Calculated properties

With r²SCAN, we obtain for Ta$_{3}$SbS$_{8}$ [P6$_{3}$mc, No. 186] a Drude plasma energy ħΩ_p of 2.52 eV, a root-mean-square Fermi velocity of 4.22 ×10⁵ m/s, a resistivity–mean free path product (ρλ) of 33.1 ×10⁻¹⁶ Ω m², a lowest Drude plasma frequency of 0.69 eV, a largest intraband plasma frequency of 3.05 eV and a ρλ product along the best axis of 22.7 ×10⁻¹⁶ Ω m².

With r²SCAN, we obtain for the (110) face of Fe$_{9}$Co$_{7}$ [Pm$\bar{3}$m, No. 221] (Fe$_{4}$Co$_{4}$-terminated, with Fe$_{5}$Co$_{3}$ beneath) an E$_{vac}$ − E$_{F}$ of 4.9 eV.

Calculations on BiCuO$_{2}$ [P2$_{1}$/m, No. 11] with r2SCAN+rVV10 shifted to the HSE06 gap yield a calculated onset–gap separation (E$_{onset}$ − E$_{gap}$) of 0.41 eV, a direct absorption onset at α = 10 μm⁻¹ of 2.92 eV, a linear absorption coefficient (direct transitions, 589 nm) of 0.00 per μm and an ideal solar conversion efficiency of a 0.5 micron thick PV cell without phonon-assisted absorption of 13.6 %.

With r2SCAN+U, at the excited state's structure, we obtain for Ca$_{2}$Al$_{2}$SiO$_{7}$ [P2$_{1}$, No. 4] a depth of the Ce³⁺ 5d level below the conduction band minimum of 0.99 eV.

Calculations on Sr6CaMg5 [Cmmm] with r²SCAN yield a Sr 4d projected DOS at the Fermi level (states/eV per Sr atom) of 1.18 and a Ca 3d projected DOS at the Fermi level (states/eV per Ca atom) of 0.73.

Calculations on Zr$_{4}$NiCu [Cmmm, No. 65] with r²SCAN yield a n(Zr 4d) per atom summed over filled states of 3.2, a mean energy of the filled zirconium 4d states measured from the Fermi level of -1.68 eV, a n(Ni 3d) per atom summed over filled states of 8.8, a mean energy of the filled nickel 3d states measured from the Fermi level of -2.23 eV, a n(Cu 3d) per atom summed over filled states of 9.7 and a mean energy of the filled copper 3d states measured from the Fermi level of -3.53 eV.

Calculations on InGa$_{2}$Sn$_{2}$ [P4/mbm, No. 127] with r²SCAN yield a volume per atom of 24 Å3/atom.

Calculations on YAu$_{11}$In [C2/m, No. 12] with r²SCAN yield a 400–700 nm absorption cross section per volume of a sphere in water in the small-particle limit of 24 μm²/μm³ and a 700–1350 nm absorption cross section per volume of a sphere in water in the small-particle limit of 3.1 μm²/μm³.